DFT results

C8H10K4O13 (space group C2), (20-1) surface, ending in K over KO, from the bulk band edges by HSE06 => surface electron affinity 0.05 eV
(100)-oriented SrZrGe2O7 surface (space group #5), GeO termination above O, from the bulk band edges by r²SCAN => surface electron affinity 3.39 eV
(110)-oriented BeZnSn2As4 surface (space group #121), a half-occupied layer of As termination above 2 Sn, from the bulk band edges by r²SCAN => surface electron affinity 4.33 eV
SnNb2O6 (tin niobate) (space group #15), (001) face, 11.1 Å film by r2SCAN+D3(BJ) => surface electron affinity 4.28 eV
AgBi2S3Cl (space group P21/m), (010) surface, 9.9 Å film by HSE06@PBE => surface electron affinity 3.85 eV
InP4N7 (space group Pmn21), (010) surface, ending in In (out of InP2) over 2 N, 2 P (out of InP2) and 3 N, from the bulk band edges by r²SCAN => surface electron affinity 2.17 eV
(110)-oriented KTlCl2 surface (space group #225), 10.6 Å film by LDA => surface electron affinity 2.43 eV
(10-11)-oriented Sr3CaRhO6 surface (space group #167), O termination above SrCa, from the bulk band edges by r²SCAN => surface electron affinity 2.87 eV